DFT results

ordered Mg0.5Cd0.5O (P4/nmm, no. 129) | HSE06 | calculated minimum vertical band gap: 2.982 eV | hole eff. mass (directional harmonic avg.): 0.701 mₑ
Lu5 O1 Sn3 (I4/mcm, no. 140) | r²SCAN | 5d-projected electron count per Lu site in the occupied bands: 2.0 | EF-referenced center of mass of the occupied Lu 5d partial DOS: -2.87 eV | 4f-projected electron count per Lu site in the occupied bands: 14 | EF-referenced center of mass of the occupied Lu 4f partial DOS: -5.50 eV | 5s-projected electron count per Sn site in the occupied bands: 1.3 | EF-referenced center of mass of the occupied Sn 5s partial DOS: -7.89 eV